Calculated properties

[PET-MAD-S 1.6+D3(BJ) (machine-learned potential)] thiourea (CH4N2S) [Pnma]: cell volume V = 334.7 Å³, number of formula units Z = 4
[PBEsol] AgPS3 [C2/m]: cell volume V (Z = 4) = 415.2 Å³
[PET-OMat-S (machine-learned potential)] VW2GeSi5 [I4mm]: cell volume V (Z = 2) = 246.8 Å³, volume per atom = 13.71 Å³
[r²SCAN] cubic Sc₄In₃Al [Im-3m, #229]: cell volume V = 345.6 Å³, number of formula units Z = 2
[MACE-MPA-0 (machine-learned potential)] tetragonal SrPbZr₂O₆ [I-42m, #121]: cell volume V (Z = 2) = 290.6 Å³, volume per atom = 14.53 Å³
[AM05] trigonal ZnSnSe [P3m1, #156]: cell volume V = 65.31 Å³, number of formula units Z = 1, volume per atom = 21.77 Å³
[PBEsol] V2CSn [R-3m]: cell volume V (hexagonal axes) = 160.5 Å³, number of formula units Z = 3
[r²SCAN] chalcopyrite cadmium germanium diphosphide: cell volume V = 359.2 Å³, number of atoms in the cell = 16, volume per atom = 22.45 Å³
[SevenNet-l3i5 (machine-learned potential)] monoclinic ordered Cd₀.₅Hg₀.₂₅Zn₀.₂₅Te₀.₂₅Se₀.₅S₀.₂₅ [Pm, #6]: cell volume V (8 atoms) = 230.8 Å³
[PBE] orthorhombic TaMo [Cmmm, #65]: cell volume V = 67.56 Å³, number of formula units Z = 2, volume per atom = 16.89 Å³
[PBEsol] rhombohedral SrAg₄Sb₂ [R-3m, #166]: cell volume V (hexagonal axes) = 471.0 Å³, number of atoms in the cell = 21
[PBEsol] cubic Ta₇Ga [Pm-3, #200]: cell volume V = 139.4 Å³, number of atoms in the cell = 8
[PBE] orthorhombic nickel monogermanide: cell volume V = 109.9 Å³, number of formula units Z = 4
[r²SCAN] Au5Sn [R32]: cell volume V (hexagonal axes) = 331.0 Å³, number of formula units Z = 3, volume per atom = 18.39 Å³
[SCAN] orthorhombic MgAgZn [Imma, #74]: cell volume V = 203.6 Å³, number of atoms in the cell = 12
[PBE] hexagonal BaTa₂O₆ (barium metatantalate) [P-62c, #190]: cell volume V (18 atoms) = 292.9 Å³